Simulation summary

Compound  Space group  Theory  Result
polar Dion–Jacobson phase CsNdNb2O7  -  r2SCAN shifted to the HSE06 gap  refractive index n (λ → ∞) 2.03; ε∞ 4.11; refractive index at 589 nm 2.07; double refraction at long wavelengths 0.058; double refraction for 589 nm light 0.055; Abbe's number 32
BaMgVF6  P-31c  r2SCAN+U shifted to the HSE06 gap  refractive index n (λ → ∞) 1.46; ε∞ 2.12; refractive index at 589 nm 1.46; double refraction at long wavelengths 0.006; double refraction for 589 nm light 0.007; Abbe's number 80
YTa6Cl18  R-3  r2SCAN+rVV10 shifted to the HSE06 gap  refractive index n (λ → ∞) 2.32; ε∞ 5.39; refractive index at 589 nm 1.72; double refraction at long wavelengths 0.001
TlRhF5  C2/c  r2SCAN shifted to the HSE06 gap  refractive index n (λ → ∞) 2.01; ε∞ 4.04; refractive index at 589 nm 2.08; double refraction at long wavelengths 0.125; double refraction for 589 nm light 0.103; direct absorption onset at α = 1 μm⁻¹ 1.75 eV
C6H10  P-1  r2SCAN+rVV10 shifted to the HSE06 gap  refractive index n (λ → ∞) 1.66; ε∞ 2.75; refractive index at 589 nm 1.68; double refraction at long wavelengths 0.170; double refraction for 589 nm light 0.189; Abbe's number 46
Sc2VTe4  Cm  r2SCAN+rVV10 shifted to the HSE06 gap  refractive index n (λ → ∞) 3.47; ε∞ 12.1; refractive index at 589 nm 3.54; double refraction at long wavelengths 0.206; double refraction for 589 nm light 0.569; direct absorption onset at α = 1 μm⁻¹ 1.00 eV
KCaRhH6  F-43m  r2SCAN shifted to the HSE06 gap  refractive index n (λ → ∞) 1.92; ε∞ 3.67; refractive index at 589 nm 1.97; Abbe's number 25; direct absorption onset at α = 1 μm⁻¹ 4.51 eV; computed blueshift of the absorption onset from the bandgap 0.24 eV
Cd2Ge2AsP3  C2  r2SCAN shifted to the HSE06 gap  refractive index n (λ → ∞) 3.27; ε∞ 10.7; refractive index at 589 nm 3.98; double refraction at long wavelengths 0.026; double refraction for 589 nm light 0.076; direct absorption onset at α = 1 μm⁻¹ 1.57 eV
KTl2TaSe4  I-42m  r2SCAN shifted to the HSE06 gap + SOC  refractive index n (λ → ∞) 2.58; ε∞ 6.65; refractive index at 589 nm 2.85; double refraction at long wavelengths 0.219; double refraction for 589 nm light 0.302; direct absorption onset at α = 1 μm⁻¹ 2.77 eV
C9H6CoN6O2  C2/m  r2SCAN+rVV10 shifted to the HSE06 gap  refractive index n (λ → ∞) 1.83; ε∞ 3.36; refractive index at 589 nm 1.89; double refraction at long wavelengths 0.200; double refraction for 589 nm light 0.231; Abbe's number 19
C12H14N4O6Zn  P-1  r2SCAN+rVV10 shifted to the HSE06 gap  refractive index n (λ → ∞) 1.71; ε∞ 2.93; refractive index at 589 nm 1.75; double refraction at long wavelengths 0.387; double refraction for 589 nm light 0.429; Abbe's number 28
Rb4Ag2BiAs  Amm2  r2SCAN+rVV10 shifted to the HSE06 gap  refractive index n (λ → ∞) 2.64; ε∞ 6.99; refractive index at 589 nm 3.52; double refraction at long wavelengths 0.428; double refraction for 589 nm light 0.826; direct absorption onset at α = 1 μm⁻¹ 2.09 eV
KCuRuF6  C2  r2SCAN shifted to the HSE06 gap  refractive index n (λ → ∞) 1.74; ε∞ 3.02; refractive index at 589 nm 2.65; double refraction at long wavelengths 0.511; double refraction for 589 nm light 2.261; direct absorption onset at α = 1 μm⁻¹ 2.26 eV
C10H12N2O5S  P2_1  r2SCAN+rVV10 shifted to the HSE06 gap  refractive index n (λ → ∞) 1.69; ε∞ 2.86; refractive index at 589 nm 1.72; double refraction at long wavelengths 0.127; double refraction for 589 nm light 0.143; Abbe's number 31
LaV3O9  P2_1/m  r2SCAN shifted to the HSE06 gap  refractive index n (λ → ∞) 2.12; ε∞ 4.49; refractive index at 589 nm 2.19; double refraction at long wavelengths 0.131; double refraction for 589 nm light 0.147; Abbe's number 23
Na3CrH6  R-3  r2SCAN shifted to the HSE06 gap  refractive index n (λ → ∞) 1.71; ε∞ 2.94; refractive index at 589 nm 1.75; double refraction at long wavelengths 0.005; double refraction for 589 nm light 0.006; Abbe's number 28
Cs2Ag2ZrS4  C222  r2SCAN+rVV10 shifted to the HSE06 gap  refractive index n (λ → ∞) 2.19; ε∞ 4.80; refractive index at 589 nm 2.30; double refraction at long wavelengths 0.070; double refraction for 589 nm light 0.083; Abbe's number 14
Rb2KPdF6  I4/m  r2SCAN shifted to the HSE06 gap  refractive index n (λ → ∞) 1.53; ε∞ 2.35; refractive index at 589 nm 1.55; double refraction at long wavelengths 0.014; double refraction for 589 nm light 0.007; Abbe's number 36
KTlWS4  P2_1/m  r2SCAN+rVV10 shifted to the HSE06 gap  refractive index n (λ → ∞) 2.40; ε∞ 5.75; refractive index at 589 nm 2.61; double refraction at long wavelengths 0.041; double refraction for 589 nm light 0.075; Abbe's number 7.1
C13H14OS  P-1  r2SCAN+rVV10 shifted to the HSE06 gap  refractive index n (λ → ∞) 1.88; ε∞ 3.55; refractive index at 589 nm 2.00; double refraction at long wavelengths 0.494; double refraction for 589 nm light 0.675; Abbe's number 7.0
Sr2V3O8(OH)  P2_1/m  r2SCAN+U shifted to the HSE06 gap  refractive index n (λ → ∞) 1.97; ε∞ 3.87; refractive index at 589 nm 2.02; double refraction at long wavelengths 0.097; double refraction for 589 nm light 0.106; Abbe's number 28
CrB2O6  Ibam  r2SCAN shifted to the HSE06 gap  refractive index n (λ → ∞) 2.18; ε∞ 4.75; refractive index at 589 nm 2.36; double refraction at long wavelengths 0.286; double refraction for 589 nm light 0.416; direct absorption onset at α = 1 μm⁻¹ 2.74 eV
SrCaPdO3  Imm2  r2SCAN shifted to the HSE06 gap  refractive index n (λ → ∞) 2.17; ε∞ 4.73; refractive index at 589 nm 2.28; double refraction at long wavelengths 0.226; double refraction for 589 nm light 0.304; direct absorption onset at α = 1 μm⁻¹ 2.95 eV
RbLuMnTe3  Cmcm  r2SCAN+rVV10 shifted to the HSE06 gap  refractive index n (λ → ∞) 2.54; ε∞ 6.43; refractive index at 589 nm 2.85; double refraction at long wavelengths 0.228; double refraction for 589 nm light 0.419; direct absorption onset at α = 1 μm⁻¹ 2.48 eV
RbK2Ag3Bi2  R-3m  r2SCAN+rVV10 shifted to the HSE06 gap  refractive index n (λ → ∞) 3.11; ε∞ 9.66; refractive index at 589 nm 4.97; double refraction at long wavelengths 0.214; double refraction for 589 nm light 1.896; direct absorption onset at α = 1 μm⁻¹ 1.51 eV
BaAgSb  R3m  r2SCAN+rVV10 shifted to the HSE06 gap  refractive index n (λ → ∞) 3.45; ε∞ 11.9; refractive index at 589 nm 3.84; double refraction at long wavelengths 0.494; double refraction for 589 nm light 0.422; direct absorption onset at α = 1 μm⁻¹ 1.04 eV
half-Heusler ZrPdPb  -  r2SCAN shifted to the HSE06 gap + SOC  refractive index n (λ → ∞) 4.45; ε∞ 19.8; refractive index at 589 nm 5.19; direct absorption onset at α = 1 μm⁻¹ 1.10 eV; computed blueshift of the absorption onset from the bandgap 0.61 eV; direct absorption onset at α = 10 μm⁻¹ 1.47 eV
SrBi2Se4  R-3m  r2SCAN shifted to the HSE06 gap + SOC  refractive index n (λ → ∞) 3.56; ε∞ 12.7; refractive index at 589 nm 3.96; double refraction at long wavelengths 0.417; double refraction for 589 nm light 0.147; direct absorption onset at α = 1 μm⁻¹ 0.70 eV
KNpF6  Fm-3m  r2SCAN shifted to the HSE06 gap  refractive index n (λ → ∞) 1.36; ε∞ 1.85; refractive index at 589 nm 1.37; Abbe's number 54; direct absorption onset at α = 1 μm⁻¹ 6.54 eV; computed blueshift of the absorption onset from the bandgap 3.01 eV
C16H22CdN4O8  P-1  r2SCAN+rVV10 shifted to the HSE06 gap  refractive index n (λ → ∞) 1.77; ε∞ 3.13; refractive index at 589 nm 1.84; double refraction at long wavelengths 0.421; double refraction for 589 nm light 0.556; direct absorption onset at α = 1 μm⁻¹ 3.33 eV
NiP4O11  P-1  r2SCAN+U shifted to the HSE06 gap  refractive index n (λ → ∞) 1.61; ε∞ 2.59; refractive index at 589 nm 1.62; double refraction at long wavelengths 0.020; double refraction for 589 nm light 0.021; Abbe's number 73
Tl3Tb2YTe6  C2/m  r2SCAN+rVV10 shifted to the HSE06 gap  refractive index n (λ → ∞) 3.00; ε∞ 9.02; refractive index at 589 nm 3.51; double refraction at long wavelengths 0.070; double refraction for 589 nm light 0.073; direct absorption onset at α = 1 μm⁻¹ 2.33 eV